Computed values

compound; space group; functional; result
strontium magnesium telluride (SrMgTe₂); No. 166; r2SCAN+rVV10; "mean force-constant self-term for Sr 69 N/m; mean force-constant self-term for Mg 38 N/m; mean force-constant self-term for Te 71 N/m"
strontium iron iridium oxide (SrFeIrO₆); No. 149; r2SCAN+U; "mean force-constant self-term for Sr 92 N/m; mean force-constant self-term for Fe 316 N/m; mean force-constant self-term for Ir 691 N/m; mean force-constant self-term for O 200 N/m"
Zr4Ni2N; Fd-3m; r2SCAN; "mean force-constant self-term for Zr 179 N/m; mean force-constant self-term for Ni 70 N/m; mean force-constant self-term for N 196 N/m"
EuSnTeO₆; No. 149; r2SCAN; "mean force-constant self-term for Eu 101 N/m; mean force-constant self-term for Sn 411 N/m; mean force-constant self-term for Te 649 N/m; mean force-constant self-term for O 190 N/m"